DFT results

crystal & space group & theory & result \\
\hline
Ag1 Li1 O6 Ta2 & R3 & SevenNet-l3i5 (machine-learned potential) & cell volume (hexagonal axes) 356.7 Å³; number of atoms in the cell 30; volume per atom 11.89 Å³ \\
rhombohedral elemental bismuth & R-3m & PBE & cell volume (hexagonal axes, 6 atoms) 220.7 Å³; volume per atom 36.78 Å³ \\
Ag1 Ga2 Li1 S4 & I-42m & vdW-DF2 & cell volume (Z = 2) 360.2 Å³; volume per atom 22.51 Å³ \\
Ge2 Pd6 Si1 & P-62m & PBEsol & cell volume 129.6 Å³; number of formula units Z 1 \\
In1 N4 P1 Zn2 & I-4 & PBEsol & cell volume (16 atoms) 183.2 Å³ \\
Sc2CdS4 thiospinel & - & LDA & cell volume 1186 Å³; number of formula units Z 8 \\
Au1 Ir1 Pt1 Zr1 & Pmmm & r2SCAN & cell volume 65.97 Å³; number of atoms in the cell 4 \\
Sc5SbAs4 & Immm & vdW-DF3-opt1 & cell volume 418.2 Å³; number of formula units Z 2; volume per atom 20.91 Å³ \\